{"compound": "phosphorus-doped ZnTe with a dopant concentration of 10^19.8 cm⁻³, grown at 575 °C and anion share 1", "method": "VASP (PBEsol with hybrid band edges)", "common logarithm of the number of holes per cubic centimeter": 19.22, "acceptor level measured from the valence-band edge [eV]": 0.0447, "log10 of the compensating charge density in e/cm³": 19.36, "supersaturation of the dopant [eV]": 0.774}
{"compound": "InAs with 47% GaAs, doped with 10^17.3 cm⁻³ Be, grown at 500 °C with anion share 0.65", "method": "Our DFT code (r²SCAN)", "common logarithm of the number of holes per cubic centimeter": 17.27, "acceptor level measured from the valence-band edge [eV]": 0.0173, "supersaturation of the dopant [eV]": -0.546}
{"compound": "GaAs, doped with 10^18.45 cm⁻³ Be, grown at 830 °C with anion share 0.4", "method": "VASP (PBEsol with hybrid band edges)", "common logarithm of the number of holes per cubic centimeter": 18.45, "log10 of the compensating charge density in e/cm³": 14.24, "supersaturation of the dopant [eV]": -0.647}
{"compound": "zinc-doped GaSb with a dopant concentration of 10^19.52 cm⁻³, grown at 550 °C and anion share 0.5", "method": "VASP (PBEsol)", "common logarithm of the number of holes per cubic centimeter": 19.58, "acceptor level measured from the valence-band edge [eV]": 0.0105, "log10 of the compensating charge density in e/cm³": 13.79, "base-10 logarithm of the equilibrium solubility in cm⁻³": 20.59, "supersaturation of the dopant [eV]": -0.547}